Simulation summary

## Ag [Im-3m]
AM05 results
cell volume V: 33.97 Å³
number of atoms in the cell: 2

## CsThBrCl3F [Pnma]
r2SCAN+rVV10 results
cell volume V: 1015 Å³
number of atoms in the cell: 28

## GdRuO4 (gadolinium ruthenium oxide) [P-1]
r2SCAN results
cell volume V: 294.2 Å³
number of atoms in the cell: 24

## SnGe3 (tin germanide) [Cm]
r2SCAN results
cell volume V: 411.5 Å³
number of formula units Z: 4

## AgSrBiTe3 (silver strontium bismuth telluride) [Cmcm]
r2SCAN+rVV10 results
cell volume V (Z = 4): 747.4 Å³

## Rh-Cu compound Rh3Cu7 [C2/m]
r2SCAN results
cell volume V (Z = 2): 245.2 Å³

## NaHf3TaC3Se2 [R3m]
r2SCAN results
cell volume V (hexagonal axes, Z = 3): 457.2 Å³

## Nb-Mo compound NbMo [P2/m]
PBE+D2 results
cell volume V: 101.1 Å³
number of formula units Z: 3

## Mn-Ru-Pt compound Mn3RuPt12 [P4/mmm]
r2SCAN results
cell volume V: 240.6 Å³
number of formula units Z: 1

## platinum dialuminide (PtAl2) [P4/mmm]
PBEsol results
cell volume V: 52.38 Å³
number of atoms in the cell: 3

## InSbSe [P2_1/m]
r2SCAN+rVV10 results
cell volume V: 175.4 Å³
number of formula units Z: 2

## TiWB [Fmmm]
r2SCAN results
cell volume V: 293.0 Å³
number of atoms in the cell: 24